Calculated properties

r2SCAN with HSE06 band edges gives antisite Cd on the Rb sublattice (Cd$_\text{Rb}$) in tetragonal CsRb$_{2}$CdH$_{5}$ [I4/mcm, tetragonal] a zero-phonon energy for hole capture at a centre of charge -1 of 1.93 eV, a lattice relaxation energy for hole capture by the -1 charge state of 1.40 eV, a mean energy of the phonons coupled to hole capture by a centre of charge -1 of 42 meV, a lower bound to the Huang-Rhys S factor for hole capture at a centre in charge state -1 of 33.8 and a ΔE$_{b}$ (classical, nonradiative hole capture, q = -1) of 0.05 eV. r2SCAN with HSE06 band edges gives a missing B atom (v$_\text{B}$) in rhombohedral B$_{6}$P [R-3m, rhombohedral] (18h site at (0.1, 0.9, 0.38)) a zero-phonon energy for hole capture at a centre of charge -1 of 1.90 eV, a lattice relaxation energy for hole capture by the -1 charge state of 0.29 eV, a mean energy of the phonons coupled to hole capture by a centre of charge -1 of 61 meV, a lower bound to the Huang-Rhys S factor for hole capture at a centre in charge state -1 of 4.7, a ΔE$_{b}$ (classical, nonradiative hole capture, q = -1) of 2.28 eV and a photoluminescence peak energy for radiative recombination of a valence-band hole with the defect in charge state -1 of 1.61 eV.